Calculated properties

Within r2SCAN, GaCo2Ge2 (C2/c) is found to have a Drude plasma energy ħΩ_p of 1.23 eV, an rms Fermi velocity ⟨v_F²⟩^(1/2) of 1.67 ×10⁵ m/s, a λ × ρ_0 of 63.1 ×10⁻¹⁶ Ω m², a plasma frequency along the direction where it is lowest of 0.99 eV, a largest intraband plasma frequency of 1.47 eV and an electrical resistivity times electron mean free path (ρ·λ) for transport along the best axis of 53.9 ×10⁻¹⁶ Ω m².
Within r2SCAN, Zr5Ga2Se2 (Cmce) is found to have a Drude plasma energy ħΩ_p of 1.96 eV, an rms Fermi velocity ⟨v_F²⟩^(1/2) of 2.91 ×10⁵ m/s, a λ × ρ_0 of 40.3 ×10⁻¹⁶ Ω m², a plasma frequency along the direction where it is lowest of 1.84 eV, a largest intraband plasma frequency of 2.16 eV and an electrical resistivity times electron mean free path (ρ·λ) for transport along the best axis of 34.3 ×10⁻¹⁶ Ω m².
Y2Co2Ge2C (C2/m) was studied in r2SCAN, where its Drude plasma energy ħΩ_p equals 2.83 eV, its rms Fermi velocity ⟨v_F²⟩^(1/2) equals 3.21 ×10⁵ m/s, its λ × ρ_0 equals 20.6 ×10⁻¹⁶ Ω m², its plasma frequency along the direction where it is lowest equals 2.07 eV, its largest intraband plasma frequency equals 3.41 eV and its electrical resistivity times electron mean free path (ρ·λ) for transport along the best axis equals 14.4 ×10⁻¹⁶ Ω m².
Within r2SCAN, Zn2KRb3F9 (P-3m1) is found to have a Drude plasma energy ħΩ_p of 0.64 eV, an rms Fermi velocity ⟨v_F²⟩^(1/2) of 0.96 ×10⁵ m/s, a λ × ρ_0 of 128 ×10⁻¹⁶ Ω m², a plasma frequency along the direction where it is lowest of 0.46 eV, a largest intraband plasma frequency of 0.71 eV and an electrical resistivity times electron mean free path (ρ·λ) for transport along the best axis of 110 ×10⁻¹⁶ Ω m².
Cu5Pd6Mn (Cmmm) was studied in r2SCAN, where its Drude plasma energy ħΩ_p equals 5.03 eV, its rms Fermi velocity ⟨v_F²⟩^(1/2) equals 7.31 ×10⁵ m/s, its λ × ρ_0 equals 14.6 ×10⁻¹⁶ Ω m², its plasma frequency along the direction where it is lowest equals 4.93 eV, its largest intraband plasma frequency equals 5.13 eV and its electrical resistivity times electron mean free path (ρ·λ) for transport along the best axis equals 13.9 ×10⁻¹⁶ Ω m².
La6As5Te (C2/m) was studied in r²SCAN+rVV10, where its Drude plasma energy ħΩ_p equals 2.70 eV, its rms Fermi velocity ⟨v_F²⟩^(1/2) equals 6.20 ×10⁵ m/s, its λ × ρ_0 equals 42.5 ×10⁻¹⁶ Ω m², its plasma frequency along the direction where it is lowest equals 2.57 eV, its largest intraband plasma frequency equals 2.83 eV and its electrical resistivity times electron mean free path (ρ·λ) for transport along the best axis equals 38.5 ×10⁻¹⁶ Ω m².
Within r2SCAN, BiSc6Sb3As2 (C2/m) is found to have a Drude plasma energy ħΩ_p of 2.45 eV, an rms Fermi velocity ⟨v_F²⟩^(1/2) of 6.00 ×10⁵ m/s, a λ × ρ_0 of 50.4 ×10⁻¹⁶ Ω m², a plasma frequency along the direction where it is lowest of 2.32 eV, a largest intraband plasma frequency of 2.56 eV and an electrical resistivity times electron mean free path (ρ·λ) for transport along the best axis of 44.8 ×10⁻¹⁶ Ω m².
Within r2SCAN, AuCoZr2 (Amm2) is found to have a Drude plasma energy ħΩ_p of 2.52 eV, an rms Fermi velocity ⟨v_F²⟩^(1/2) of 3.41 ×10⁵ m/s, a λ × ρ_0 of 28.1 ×10⁻¹⁶ Ω m², a plasma frequency along the direction where it is lowest of 2.11 eV, a largest intraband plasma frequency of 2.89 eV and an electrical resistivity times electron mean free path (ρ·λ) for transport along the best axis of 22.7 ×10⁻¹⁶ Ω m².
Hf4AlAs (I422) was studied in r2SCAN, where its Drude plasma energy ħΩ_p equals 2.88 eV, its rms Fermi velocity ⟨v_F²⟩^(1/2) equals 4.38 ×10⁵ m/s, its λ × ρ_0 equals 27.1 ×10⁻¹⁶ Ω m², its plasma frequency along the direction where it is lowest equals 2.54 eV, its largest intraband plasma frequency equals 3.47 eV and its electrical resistivity times electron mean free path (ρ·λ) for transport along the best axis equals 18.5 ×10⁻¹⁶ Ω m².
Within r2SCAN, Sn2AuPdLa (I-4m2) is found to have a Drude plasma energy ħΩ_p of 5.27 eV, an rms Fermi velocity ⟨v_F²⟩^(1/2) of 8.14 ×10⁵ m/s, a λ × ρ_0 of 15.0 ×10⁻¹⁶ Ω m², a plasma frequency along the direction where it is lowest of 4.78 eV, a largest intraband plasma frequency of 6.13 eV and an electrical resistivity times electron mean free path (ρ·λ) for transport along the best axis of 11.5 ×10⁻¹⁶ Ω m².
PtRh3Ba2Sb4 (P-4m2) was studied in r2SCAN, where its Drude plasma energy ħΩ_p equals 3.92 eV, its rms Fermi velocity ⟨v_F²⟩^(1/2) equals 4.89 ×10⁵ m/s, its λ × ρ_0 equals 16.6 ×10⁻¹⁶ Ω m², its plasma frequency along the direction where it is lowest equals 2.38 eV, its largest intraband plasma frequency equals 4.49 eV and its electrical resistivity times electron mean free path (ρ·λ) for transport along the best axis equals 12.4 ×10⁻¹⁶ Ω m².
In7Cu5Ca (Imm2) was studied in r2SCAN, where its Drude plasma energy ħΩ_p equals 5.27 eV, its rms Fermi velocity ⟨v_F²⟩^(1/2) equals 8.61 ×10⁵ m/s, its λ × ρ_0 equals 16.1 ×10⁻¹⁶ Ω m², its plasma frequency along the direction where it is lowest equals 5.08 eV, its largest intraband plasma frequency equals 5.54 eV and its electrical resistivity times electron mean free path (ρ·λ) for transport along the best axis equals 14.5 ×10⁻¹⁶ Ω m².
Ga2Nb4CN (P-3m1) was studied in r2SCAN, where its Drude plasma energy ħΩ_p equals 3.52 eV, its rms Fermi velocity ⟨v_F²⟩^(1/2) equals 4.58 ×10⁵ m/s, its λ × ρ_0 equals 20.3 ×10⁻¹⁶ Ω m², its plasma frequency along the direction where it is lowest equals 1.52 eV, its largest intraband plasma frequency equals 4.17 eV and its electrical resistivity times electron mean free path (ρ·λ) for transport along the best axis equals 14.7 ×10⁻¹⁶ Ω m².
Within r2SCAN, CaNbGe3 (P63/mmc) is found to have a Drude plasma energy ħΩ_p of 3.07 eV, an rms Fermi velocity ⟨v_F²⟩^(1/2) of 5.40 ×10⁵ m/s, a λ × ρ_0 of 29.7 ×10⁻¹⁶ Ω m², a plasma frequency along the direction where it is lowest of 2.87 eV, a largest intraband plasma frequency of 3.17 eV and an electrical resistivity times electron mean free path (ρ·λ) for transport along the best axis of 29.0 ×10⁻¹⁶ Ω m².
Within r2SCAN, Ir2ErSi2 (I4/mmm) is found to have a Drude plasma energy ħΩ_p of 4.53 eV, an rms Fermi velocity ⟨v_F²⟩^(1/2) of 5.89 ×10⁵ m/s, a λ × ρ_0 of 16.6 ×10⁻¹⁶ Ω m², a plasma frequency along the direction where it is lowest of 3.93 eV, a largest intraband plasma frequency of 5.53 eV and an electrical resistivity times electron mean free path (ρ·λ) for transport along the best axis of 11.9 ×10⁻¹⁶ Ω m².
ZnAg3Sr2Ge4 (P-4m2) was studied in r2SCAN, where its Drude plasma energy ħΩ_p equals 4.73 eV, its rms Fermi velocity ⟨v_F²⟩^(1/2) equals 7.41 ×10⁵ m/s, its λ × ρ_0 equals 16.8 ×10⁻¹⁶ Ω m², its plasma frequency along the direction where it is lowest equals 3.35 eV, its largest intraband plasma frequency equals 5.28 eV and its electrical resistivity times electron mean free path (ρ·λ) for transport along the best axis equals 13.5 ×10⁻¹⁶ Ω m².